Computed values

formula; symmetry; theory; principal EFG component Vzz at the O site [×10²¹ V/m²]; O quadrupolar asymmetry parameter ηQ; unsigned quadrupole coupling constant (QCC) of O [MHz]; highest-frequency O NQR line [MHz]
C7H9N3O; No. 14; r2SCAN+rVV10; -13.8; 0.56; 8.51; 2.42